{"formula": "InGa3AsSb3", "sg": "Cm", "xc": "PBEsol", "lowest optical phonon at the zone centre (negative if imaginary) [cm⁻¹]": 36.55}
{"formula": "Ti2Ru3Al", "sg": "P4/mmm", "case": "+3.6% biaxial strain in the (001) plane", "xc": "HSE06", "lowest optical phonon at the zone centre (negative if imaginary) [cm⁻¹]": 107.5}
{"formula": "MgSiPAs", "sg": "I2_12_12_1", "xc": "BEEF-vdW", "lowest optical phonon at the zone centre (negative if imaginary) [cm⁻¹]": 98.37}
{"formula": "ordered CaSe0.8Te0.2", "sg": "I4/m", "xc": "PET-OMAD-S+D3(BJ) (machine-learned potential)", "lowest optical phonon at the zone centre (negative if imaginary) [cm⁻¹]": 70.10}
{"formula": "Zr2WCo3AlGe2", "sg": "Pm", "xc": "PET-OMat-S (machine-learned potential)", "lowest optical phonon at the zone centre (negative if imaginary) [cm⁻¹]": 58.81}
{"formula": "Sr2AgSn3", "sg": "Cm", "xc": "MACE-MPA-0 (machine-learned potential)", "lowest optical phonon at the zone centre (negative if imaginary) [cm⁻¹]": 43.69}
{"formula": "LuCu4In", "sg": "F-43m", "case": "+2.4% biaxial strain in the (001) plane", "xc": "r²SCAN", "lowest optical phonon at the zone centre (negative if imaginary) [cm⁻¹]": 105.4}
{"formula": "lutetium sulfide (Lu2S3)", "sg": "Pnma", "xc": "HSE06+D3(BJ)", "lowest optical phonon at the zone centre (negative if imaginary) [cm⁻¹]": 51.32}
{"formula": "HfPb2SiO8", "sg": "I-4m2", "xc": "PET-OMat-S (machine-learned potential)", "lowest optical phonon at the zone centre (negative if imaginary) [cm⁻¹]": 22.94}
{"formula": "Lu2O2Te", "sg": "P-3m1", "case": "-1% biaxial strain in the (10-10) plane", "xc": "PET-OMat-S (machine-learned potential)", "lowest optical phonon at the zone centre (negative if imaginary) [cm⁻¹]": 97.62}
{"formula": "Y3PtNi2", "sg": "P4/mmm", "xc": "r²SCAN", "lowest optical phonon at the zone centre (negative if imaginary) [cm⁻¹]": 56.76}
{"formula": "CaBiPO6", "sg": "P312", "xc": "r²SCAN", "lowest optical phonon at the zone centre (negative if imaginary) [cm⁻¹]": 111.8, "mean electronic relative permittivity": 4.031, "long-wavelength refractive index (mean over directions)": 2.008, "birefringence (extraordinary less ordinary index)": -0.385}